First-principles data

Formula & Space group & Case & Theory & Remark & Result & measured \\
\hline
LaVO4 & P21/c & Cl on O's site, site 4e at 0.34 0.61 0.02, in the growth that favours it most & r2SCAN with HSE06 band edges & further charges may be stable & formation energy with Fermi level at valence band top (charge +1) -1.71 eV; formation energy with Fermi level at valence band top (charge 0) 1.67 eV & - \\
hexaindium heptasulfide (In$_6$S$_7$) & P2$_1$/m, #11 & (1 0 1) surface plane & r2SCAN meta-GGA & - & surface energy 0.30 J/m² & - \\
Ce5Tl3 & I4/mcm & (110) surface, ending in half a plane of Tl over 2 Ce & r2SCAN meta-GGA & - & surface energy 1.03 J/m² & - \\
double perovskite Eu$_2$HoTaO$_6$ & - & V$_{\mathrm{Ho}}^{×}$ defect, at the Ho-rich extreme & r2SCAN meta-GGA & - & formation energy 3.65 eV & - \\
strontium magnesium fluoride (SrMgF$_4$) & Cmc2$_1$, #36 & Li$_{\mathrm{Mg}}$ defect, at the chemical potential limit most favorable to the defect & r2SCAN with HSE06 band edges & further charges may be stable & formation energy with Fermi level at valence band top (charge 0) 0.69 eV; formation energy with Fermi level at valence band top (charge -1) 3.53 eV & - \\
LaRh$_2$Sb$_2$ & P4/nmm, #129 & - & r2SCAN meta-GGA & - & largest spin moment within a sphere 0.40 μB & - \\
YCo4B4 & P42/nmc & - & r2SCAN meta-GGA & without LO-TO splitting & highest zone-center phonon frequency 819 cm⁻¹ & - \\
AgMg$_2$GaTe$_4$ & I$\bar{4}$2m, #121 & H$_{\mathrm{i}}$ defect & HSE06 hybrid DFT & - & transition level above valence band (+1/-1) 1.15 eV; transition level below conduction band (+1/-1) 1.03 eV & - \\
Ca4SbBr5 & C2/m & 121Sb Mössbauer spectrum & r2SCAN+rVV10 & - & isomer shift against InSb (Sb) 1.77 mm/s; quadrupole coupling (Sb) 1.20 mm/s; field gradient Vzz (Sb) -2.74 ×10²¹ V/m²; field gradient's asymmetry (Sb) 0.52 & - \\
Ir$_4$Cu$_2$B$_3$ & Amm2, #38 & - & r2SCAN meta-GGA & - & nearest neighbours (Ir–B) 2.11 Å; nearest neighbours (Cu–Cu) 2.44 Å & - \\
ScHf$_2$Sn & Cmcm, #63 & - & r2SCAN meta-GGA & - & reflectance (450 nm) 47 %; reflectance (550 nm) 54 %; reflectance (633 nm) 54 %; reflectance (650 nm) 54 % & - \\
MoAlSb & - & (100) film, about 9 Å thick, with In for the outermost Al & r2SCAN meta-GGA & - & work function 4.38 eV & - \\
Hf$_2$PSe & R3m, #160 & - & HSE06 hybrid DFT & - & calculated band gap 0.00 eV & - \\
CdIn$_4$P$_4$S & R3m, #160 & holes & r2SCAN+SOC & The undoped crystal's own electrons and holes change the coefficient by 10 μV/K or more up to 10¹⁸ per cm³ at 900 K, and the second set's often at heavier doping and lower temperature too. Those values hang on the gap, and on giving electrons and holes the same relaxation time. r2SCAN usually makes a gap too narrow. HSE06 gives these bands a gap of 1.28 eV & Seebeck coefficient at 900 K (doping 1e+18 per cm³) 592 μV/K; Seebeck coefficient at 900 K (doping 1e+19 per cm³) 431 μV/K; Seebeck coefficient at 900 K (doping 1e+20 per cm³) 239 μV/K; Seebeck coefficient at 900 K (doping 1e+21 per cm³) 97 μV/K & - \\
MgCdSe$_2$ & P3m1, #156 & - & r2SCAN meta-GGA & - & formation energy -1.11 eV per atom & - \\
Mg$_3$WO$_2$(OH)$_2$S$_2$ & P3m1, #156 & - & r2SCAN+rVV10 & - & calculated least direct gap 0.87 eV & - \\
Ba$_2$TaN$_3$ & C2/c, #15 & - & r2SCAN meta-GGA & - & volume 20.3 Å³ per atom & - \\
VMnRuRh & F$\bar{4}$3m, #216 & - & r2SCAN meta-GGA & - & states at the Fermi level per eV per atom of its element (V 3d) 0.35; states at the Fermi level per eV per atom of its element (Mn 3d) 0.11; states at the Fermi level per eV per atom of its element (Ru 4d) 0.20; states at the Fermi level per eV per atom of its element (Rh 4d) 0.16 & - \\
Ti2C & P-3m1 & - & r2SCAN meta-GGA & - & lattice constant a 3.059 Å; lattice constant c 4.915 Å; density 4.491 g/cm³; mean distance to the nearest neighbour 2.113 Å & - \\
Rb$_3$PbCr$_2$Cl$_9$ & C2, #5 & - & r2SCAN+U+rVV10 & - & electron mass (along [101]) 0.50 m_e; electron mass (at 19° from [10−1]) 3.4 m_e; electron mass (along b) 5.6 m_e & - \\
Dy$_2$Zn(SO$_4$)$_2$(TeO$_3$)$_2$ & P$\bar{1}$, #2 & - & r2SCAN meta-GGA & 4f levels left out & calculated least direct gap 4.82 eV; calculated band gap with spin-orbit coupling 4.54 eV; calculated least direct gap with spin-orbit coupling 4.78 eV & - \\
InNbO4 & C2/m & - & r2SCAN+SOC & - & valence spin splitting 0.00 meV; valence spin splitting coefficient α 0.00 eV Å; conduction spin splitting 0.00 meV; conduction spin splitting coefficient α 0.00 eV Å & - \\
GaAl$_5$P$_6$ & P31m, #157 & V$_{\mathrm{Al}}^{×}$ defect (site 1 of 2), 36 atoms per supercell & GGA-PBEsol & doubtful: the moment doesn't fit the electron count, so bands are partly filled on this k-mesh & net spin moment of the cell 1.499 μB; largest spin moment on one atom 0.230 μB & - \\
Sc$_5$Pd$_4$Ag & P4/mmm, #123 & - & r2SCAN meta-GGA & - & absorption of a small sphere in water (400 to 700 nm) 31 μm²/μm³; absorption of a small sphere in water (700 to 1350 nm) 6.7 μm²/μm³ & - \\
beta-digallium triselenide & Cc, #9 & - & GW (G₀W₀@r2SCAN) & - & calculated least direct gap 2.45 eV; quasiparticle weight at valence top 0.76; quasiparticle weight at conduction bottom 0.79; calculated band gap with spin-orbit coupling 2.41 eV; calculated least direct gap with spin-orbit coupling 2.41 eV & band gap = 1.98 eV (β, 300 K, electrical), band gap = 1.98 eV (β, 300 K, indirect, optical absorption) \\
NiRh$_2$Zn$_3$ & P4/mmm, #123 & lattice fixed to that of NiAu$_2$Zn$_3$ & HSE06 hybrid DFT & - & density of states within about 0.2 eV of the Fermi level 0.343 states/eV per atom & - \\
Tm$_5$Mg$_2$S$_8$ & I4/mmm, #139 & - & r2SCAN, from the optical spectrum & - & plasma energy of the free electrons 4.36 eV & - \\
FeCuSn$_4$ & I4/mcm, #140 & - & r2SCAN meta-GGA & - & elastic constant (C11) 138 GPa; elastic constant (C12) 33.7 GPa; elastic constant (C13) 41.7 GPa; elastic constant (C33) 131 GPa; elastic constant (C44) 13.6 GPa; elastic constant (C66) 41.0 GPa & - \\
scheelite-type europium(II) tungstate & - & - & revPBE & - & formation energy -2.52 eV per atom & - \\
Ca4Mg3In & R-3m & - & r2SCAN meta-GGA & - & bulk modulus 29 GPa & - \\
Ca$_3$AlP$_3$ & Cmce, #64 & - & r2SCAN meta-GGA & - & shear modulus 30.3 GPa; Young's modulus 77.6 GPa; Poisson ratio 0.28; density 2.44 g/cm³; hydrostatic bulk modulus 58.4 GPa; universal anisotropy index 0.41 & - \\
tetragonal AgK2OBr & P4/mmm, no. 123 & - & AM05 & - & calculated band gap 0.96 eV & - \\